Computed values

formula  symmetry  system  theory  theoretical band gap [eV]
ordered PbS$_{0.5}$Se$_{0.5}$  -  nanosheet, biaxially strained in plane by -0.8%  HSEsol  1.8
Ga$_{2}$TeS$_{2}$  I4$_{1}$md  -  r2SCAN  2.5
Ga4P2AsSb  P3m1  -1% uniaxial strain along [1-100]  SCAN  0.0
ordered Cs$_{0.75}$Na$_{0.25}$Te  Immm  uniaxial strain ε = +1.6% along [001]  r2SCAN  0.5
FeBrO$_{2}$  P2/c  -  r2SCAN+U  0.2
LaNpO$_{5}$  C2/c  -  HSE06  3.1
Ta$_{3}$W$_{2}$Mo  Cmmm  -  r2SCAN  0.0
SrCd$_{6}$Zn$_{4}$  P-6m2  -  HSE06  0.0